Calculated properties

Q: What does PBEsol+DMFT at 600 K with a fixed double counting give for AlPd<sub>5</sub>Co<sub>2</sub>S<sub>2</sub> [I4/mmm, No. 139] (double counting: fixed, bands: pbesol, kelvin: 600)?
A: The magnetic ions' share of the states at the poorer edge of the gap by DMFT, taken as 0 if there is no gap or a wide band sets it is 0.00 %.

Q: What does r²SCAN+DMFT at 600 K with a fixed double counting give for Fe<sub>2</sub>Ti<sub>4</sub>Mg [I4/mmm, No. 139] (double counting: fixed, bands: r2scan, kelvin: 600)?
A: The magnetic ions' share of the states at the poorer edge of the gap by DMFT, taken as 0 if there is no gap or a wide band sets it is 0.00 %.

Q: What does r²SCAN+DMFT at 600 K with a fixed double counting give for Al<sub>4</sub>CrC<sub>4</sub> [P2<sub>1</sub>/m, No. 11] (double counting: fixed, bands: r2scan, kelvin: 600)?
A: The magnetic ions' share of the states at the poorer edge of the gap by DMFT, taken as 0 if there is no gap or a wide band sets it is 0.00 %.

Task: estimate the PBEsol+DMFT at 600 K with a fixed double counting result for VCu<sub>4</sub>Se<sub>4</sub> [P-43m, No. 215] (double counting: fixed, bands: pbesol, kelvin: 600).
Answer: magnetic ions' share of the states at the poorer edge of the gap by DMFT, taken as 0 if there is no gap or a wide band sets it 0.00 %